DFT results

BaIr2GaB [I4mm] by r²SCAN -> states at the Fermi level per eV per atom of its element (Ba 5d) 0.19, states at the Fermi level per eV per atom of its element (Ir 5d) 0.11, states at the Fermi level per eV per atom of its element (Ga 4s) 0.003, states at the Fermi level per eV per atom of its element (Ga 4p) 0.10, states at the Fermi level per eV per atom of its element (B 2p) 0.11
RaTeSe2 [Pm] by r2SCAN+rVV10 -> reflectance (450 nm) 26 %, reflectance (550 nm) 29 %, reflectance (633 nm) 32 %, reflectance (650 nm) 33 %